compound  symmetry  theory  result
Pb4SSeTe2  C2/m  GGA-PBEsol  conventional cell volume 480.9 Å³; number of formula units Z 2
Hf3NiSb7  Pnma  r²SCAN  conventional cell volume 991.3 Å³; number of atoms in the cell 44